DFT results

Within r²SCAN, Ba12Ag6Zn (Im-3) is found to have an energy above hull (E_hull) of 41 meV per atom, a cohesive energy E_c of 2.42 eV/atom, a density of states at the Fermi level of 0.92 per eV per atom, a bare Sommerfeld coefficient of 41.2 mJ/(mol K²) and a density of 4.76 g/cm3.
Within r²SCAN, Rb2LaCu3F12 (R-3m) is found to have an energy above hull (E_hull) of 33 meV per atom, a cohesive energy E_c of 4.22 eV/atom, a density of states at the Fermi level of 0.05 per eV per atom, a bare Sommerfeld coefficient of 2.0 mJ/(mol K²) and a density of 4.55 g/cm3.
NbFeP (P21/m) was studied in r²SCAN, where its energy above hull (E_hull) equals 31 meV per atom, its cohesive energy E_c equals 5.58 eV/atom, its density of states at the Fermi level equals 0.41 per eV per atom, its bare Sommerfeld coefficient equals 2.88 mJ/(mol K²) and its density equals 7.72 g/cm3.
Ti3Ni12Sn (P4/mmm) was studied in r²SCAN, where its energy above hull (E_hull) equals 5 meV per atom, its cohesive energy E_c equals 4.95 eV/atom, its density of states at the Fermi level equals 0.11 per eV per atom, its bare Sommerfeld coefficient equals 4.2 mJ/(mol K²), its density equals 8.60 g/cm3 and its ΔH_f (incl. SOC) equals -0.378 eV/atom.
Cu6SnWS8 (P-4m2) was studied in r²SCAN, where its energy above hull (E_hull) equals 51 meV per atom, its cohesive energy E_c equals 4.08 eV/atom, its density of states at the Fermi level equals 0.03 per eV per atom, its bare Sommerfeld coefficient equals 1.1 mJ/(mol K²), its density equals 5.21 g/cm3 and its ΔH_f (incl. SOC) equals -0.436 eV/atom. In the lab, Cu6SnWS8 (kiddcreekite, cubic, F-43m) shows a density of 4.88 g/cm³ (X-ray density).
Within r²SCAN, Mg8NiSn2 (Immm) is found to have an energy above hull (E_hull) of 71 meV per atom, a cohesive energy E_c of 2.36 eV/atom, a density of states at the Fermi level of 0.31 per eV per atom, a bare Sommerfeld coefficient of 8.1 mJ/(mol K²), a density of 3.51 g/cm3 and a ΔH_f (incl. SOC) of -0.105 eV/atom.
Within r²SCAN, MoRh3Zn2 (P4/mmm) is found to have an energy above hull (E_hull) of 25 meV per atom, a cohesive energy E_c of 4.51 eV/atom, a density of states at the Fermi level of 0.60 per eV per atom, a bare Sommerfeld coefficient of 8.52 mJ/(mol K²) and a density of 10.81 g/cm3.
Ni2PtP (Cmcm) was studied in r²SCAN, where its energy above hull (E_hull) equals 0.0 meV per atom, its cohesive energy E_c equals 5.05 eV/atom, its density of states at the Fermi level equals 0.38 per eV per atom, its bare Sommerfeld coefficient equals 3.56 mJ/(mol K²), its density equals 12 g/cm3 and its ΔH_f (incl. SOC) equals -0.439 eV/atom.